Calculated properties

Q: What does r2SCAN give for tetragonal MgCd₂S₂Se in I4̄m2 (+1.6% biaxial strain in the (001) plane)?
A: The lowest zone-centre optic mode frequency (negative when imaginary) is 47.59 cm^-1, the Tr(κL)/3 at 300 K is 7.265 W m⁻¹ K⁻¹, the κL perpendicular to c at 300 K is 8.155 W m⁻¹ K⁻¹ and the orientation-averaged phonon thermal conductivity at 300 K for isotopically pure material is 7.444 W m⁻¹ K⁻¹.

Task: estimate the r2SCAN result for Sr3Cu4Zn7 in C2/m.
Answer: unscreened Drude plasma frequency ħω_p 4.94 eV, lowest principal unscreened plasma frequency 3.84 eV, lowest-energy plasmon 10.50 eV, Q_LSP (−ε′/ε″) at 633 nm 0.83, solar absorptance at zero transmittance 31 % and visible light transmission (VLT) through a 10 nm film 35 %

Task: estimate the r2SCAN result for B19 TiPt in Pmma.
Answer: ρλ product along the least favorable axis 18.4 ×10⁻¹⁶ Ω m²

Q: What does r2SCAN give for tetragonal BaMg₂Ga in P4/nmm?
A: The optical reflectivity R at 450 nm is 58 %, the optical reflectivity R at 550 nm is 63 %, the optical reflectivity R at 633 nm is 61 % and the optical reflectivity R at 650 nm is 61 %.